Computed values

With r²SCAN, we obtain for GeSi2O6 (P4_2/mnm, tetragonal) a conventional cell volume (18 atoms) of 148.9 Å³.
Calculations on Na3Cu2AuC6 (C2/m, monoclinic) with HSE06 yield a conventional cell volume (Z = 2) of 432.5 Å³.
Calculations on MnZn3 (Pm-3m, cubic) with PBE (remark: not the ground state) yield a conventional cell volume (4 atoms) of 55.58 Å³ and a volume per atom of 13.89 Å³.
With PBEsol, we obtain for La3ReO8 (Cmcm, orthorhombic) a conventional cell volume of 660.4 Å³ and a number of atoms in the cell of 48.
Calculations on Al2GaP3 (R3) with PBEsol yield a conventional cell volume (hexagonal axes, 36 atoms) of 732.8 Å³.
With r²SCAN, we obtain for Sc3Y2Al2N7 (R3m, rhombohedral) a conventional cell volume (hexagonal axes) of 478.6 Å³ and a number of atoms in the cell of 42.
Calculations on Heusler Co2MnGa with PBEsol yield a conventional cell volume of 180.9 Å³, a number of formula units Z of 4 and a volume per atom of 11.31 Å³.
Calculations on Zr2NbBeB5 (P3m1) with r²SCAN yield a conventional cell volume (18 atoms) of 184.0 Å³.
With r²SCAN, we obtain for MnRh2Al3 (P4/mmm, tetragonal) a conventional cell volume (Z = 1) of 80.13 Å³.
Calculations on Mo2Co3Pt (P-6m2, hexagonal) with HSE12 (remark: doubtful) yield a conventional cell volume of 85.35 Å³ and a number of formula units Z of 1.
With PBE, we obtain for Mo (molybdenum) a conventional cell volume of 31.63 Å³ and a number of atoms in the cell of 2.
Calculations on GaTaO4 (gallium tantalate) (Cmmm, orthorhombic) with PBEsol yield a conventional cell volume (Z = 2) of 130.9 Å³.